First-principles data

r2SCAN+rVV10 run on Hf2CrN3 (Immm) (remark: another spin order may be lower) finished: magnetic moment per formula unit = 2.60 μB
r2SCAN+D4 run on SbCl3·H2O (P21/m) finished: net magnetic moment = 0.00 μB per formula unit
r2SCAN+rVV10 run on Ta5Se2 (P4/mnc) finished: total spin moment = 0.00 μB per formula unit
r2SCAN+U run on Ag2NiF6 (C2/m) (remark: the magnetic order is undecided) finished: magnetic moment = 0.00 μB/formula unit
DFT (LDA) run on TiCr2Ge6 (C222) (remark: another spin order may be lower) finished: total spin moment = 0.85 μB/formula unit
DFT-r2SCAN run on Ta2Be3 (Cmcm) finished: net magnetic moment = 0.00 μB per formula unit
DFT-r2SCAN run on Pb5Hf3Ti2O15 (Cm) finished: net moment = 0.00 μB/formula unit
DFT-r2SCAN run on CsSc2W6Si6N18 (Amm2) finished: net moment per formula unit = 0.00 μB
r2SCANh run on Ag4BiIn3(SeO4)8 (C2/m) finished: total spin moment per formula unit = 0.00 μB
r2SCAN+rVV10 run on sodium tetrachlorobismuthate (P-1) finished: net moment per formula unit = 0.00 μB
DFT-r2SCAN run on Pb2CdV6O18 (R3m) finished: net magnetic moment = 0.00 μB/formula unit
DFT-r2SCAN run on ScCoAl (Amm2) (remark: the magnetic order is undecided) finished: total spin moment per formula unit = 0.00 μB
HSE06+D3 run on hexagonal GST-225 finished: net magnetic moment = 0.00 μB per formula unit
DFT-r2SCAN run on AuIn2GaO5 (P-3m1) finished: magnetic moment = 0.00 μB/formula unit
r2SCAN+rVV10 run on PdICl (P-1) finished: total spin moment per formula unit = 0.00 μB
WC run on Cr2PI (Pmn2_1) finished: magnetic moment = 0.01 μB per formula unit